First-principles data

Within DFT (r2SCAN), rhombohedral RuY6O12 (R-3) (remark: without scattering by electrons or spins) is found to have a κ_lat along the a axis at room temperature from the phonon Boltzmann equation in r2SCAN of 3.01 W/m·K, a lattice contribution to the thermal conductivity along b at room temperature (Boltzmann transport, r2SCAN meta-GGA) of 3.01 W/m·K, a κ_L,c(300 K) from DFT (r2SCAN) + phonon BTE of 3.74 W/m·K, a mean κ_lat at room temperature with no phonon–isotope scattering (r2SCAN phonon BTE) of 3.25 W/m·K and a largest eigenvalue of κ_lat (r2SCAN, phonon BTE, T = 300 K) of 3.74 W/m·K. rhombohedral Ni3S2(10-11) on top of trigonal MgAl2C2(0001) was studied in r²SCAN+rVV10, where its minimum distance across the interface d_min equals 2.13 Å and its interface dipole barrier equals 0.897 eV. monoclinic IrHCl4 (C2/c) was studied in r²SCAN+rVV10 shifted to the HSE06 gap, where its long-wavelength refractive index equals 1.96, its optical dielectric constant equals 3.86, its refractive index at 589 nm equals 2.02, its long-wavelength birefringence equals 0.141, its birefringence at 589 nm equals 0.163 and its V_d equals 20. Within r²SCAN+U+rVV10, triclinic TiTl2NaBr6 (P-1) is found to have an electron effective mass at 5° from the a axis of 2.2 m_e, an electron effective mass m_e* at 13° from c of 7.1 m_e and an electron effective mass at 13° from the normal to the ac plane of 7.5 m_e. Within r²SCAN+rVV10, La3GeN (P4/mbm) is found to have a real part of the dielectric function at 633 nm of 5.4 and an optical dielectric constant (imaginary part, 633 nm) of 13. monoclinic C7H5ClO3 (P21/c) was studied in r²SCAN+rVV10, where its m_e* equals 5.90 m_e. HgBeS2 (I-42d) was studied in Boltzmann equation in r²SCAN, where its coherence fraction κ_C/(κ_P + κ_C) at room temperature from r2SCAN BTE calculations equals 9.60 %, its ratio of κ_L in the most conductive direction to that in the least conductive at room temperature (Boltzmann transport, r²SCAN) equals 1.17, its r2SCAN BTE phonon thermal conductivity κ_ph in the direction of poorest heat conduction at room temperature equals 1.82 W/m·K, its average relative linewidth ⟨Γ/ω⟩ at room temperature from the r2SCAN phonon Boltzmann equation equals 3.03 % and its Tr(κ_L)/3 (r2SCAN, T = 300 K) equals 2 W/m·K. Pb substituting for In (next to 1 As and 3 Sb) in In3Ga2AsSb4 (P1) (1 in 9) was studied in hybrid DFT (HSE06), where its calculated electronic gap between occupied and empty levels equals 0.000 eV. Sb-121 Mossbauer data on trigonal Cs3Sb2I6Cl3 (P-3m1) was studied in r²SCAN+rVV10, where its Sb Mössbauer isomer shift with respect to InSb equals -8.23 mm/s, its e²qQ for Sb equals 2.01 mm/s, its electric field gradient V_zz at Sb equals -4.59 ×10²¹ V/m² and its Sb quadrupolar asymmetry parameter η_Q equals 0.00. Within r²SCAN with HSE06's shift, Hf14.6Al9.9La7.1Nb3.9O64.5 glass (remark: a learned potential made the glass) is found to have a calculated E_g (Tauc) of 4.69 eV and a refractive index at 633 nm of 1.984. Si0.4375Ge0.5625/Si0.4375Ge0.4375Sn0.125 on Ge(001) was studied in HSE06 + spin-orbit coupling, where its conduction band discontinuity ΔE_c (positive if higher in Si0.4375Ge0.4375Sn0.125) equals 0.180 eV, its valence band discontinuity ΔE_v (positive if higher in Si0.4375Ge0.5625) equals -0.110 eV, its calculated band gap E_g of Si0.4375Ge0.5625 equals 0.699 eV and its calculated band gap E_g of Si0.4375Ge0.4375Sn0.125 equals 0.770 eV. Within DFT (r2SCAN), tetragonal GaNbZr2 (P4/mmm) is found to have a Zr 4d partial density of states at the Fermi level per eV per Zr atom of 0.98, a Nb 4d partial density of states at the Fermi level per eV per Nb atom of 1.48, a Ga 4s partial density of states at the Fermi level per eV per Ga atom of 0.022 and a Ga 4p partial density of states at the Fermi level per eV per Ga atom of 0.61. NbNi4Ga (P-1) was studied in hybrid DFT (HSE06) (remark: doubtful: it relaxed to a cell whose proportions differ from the given one's by over 8%), where its density of states within about 0.4 eV of the Fermi energy equals 0.445 states/eV per atom. Within DFT (r2SCAN), orthorhombic Ru6Ta5Ge (Immm) is found to have a compression modulus of 267 GPa. Within r²SCAN+rVV10, amorphous Si94Al6 oxide (remark: a learned potential made the glass; the cells have voids; this method failed its lab check; its conductivities tend to be low) is found to have an Allen–Feldman (AF) thermal conductivity at room temperature of 0.931 W/m·K and an α(300 K) of 0.568 mm²/s. Within DFT (r2SCAN), HfTa2Pt2S10 (C2/m) is found to have a density of states within about 0.4 eV of the Fermi energy of 0.289 states/eV per atom. Within r²SCAN+rVV10 shifted to the HSE06 gap, KSnAs (P63mc) is found to have a long-wavelength refractive index of 3.03, an optical dielectric constant of 9.19, a refractive index at 589 nm of 3.70, a long-wavelength birefringence of 0.381, a birefringence at 589 nm of 1.036 and a photon energy at which the direct absorption coefficient reaches 1 μm⁻¹ of 1.30 eV. alpha-magnesium sesquicarbide (at 12 GPa) was studied in r²SCAN+rVV10, where its m_e* equals 0.44 m_e. triclinic SnCsS3 (P-1) was studied in r²SCAN+rVV10, where its ΔE_f equals -0.88 eV/atom. Within hybrid DFT (HSE06), the Sr 3d5/2 core level of SrTa2O6 (Pnma) is found to have a BE relative to the VBM of 128.96 eV. tetragonal Al2Ir2FeHf2Mg (P-4m2) was studied in DFT (r2SCAN), where its electric field gradient V_zz at Mg equals 0.22 ×10²¹ V/m², its Mg quadrupolar asymmetry parameter η_Q equals 0.00, its magnitude of the Mg quadrupole coupling constant equals 1.07 MHz, its highest-frequency Mg NQR line equals 0.322 MHz and its electric field gradient V_zz at Hf equals -7.74 ×10²¹ V/m². Within DFT (r2SCAN), Ag5F2 (C2/m) is found to have a volume per atom of 15.6 Å^3/atom. triclinic GaSe2 (P-1) was studied in r²SCAN+rVV10, where its electron effective mass m_e* (7° off the b-axis) equals 0.24 m_e, its effective mass of electrons at an angle of 11° to [10−1] equals 1.2 m_e and its effective mass of electrons at an angle of 26° to the normal of the (100) plane equals 1.4 m_e. Within DFT (r2SCAN), trigonal MgCa2O3 (P-3m1) is found to have an ω_LO,max of 613 cm^-1.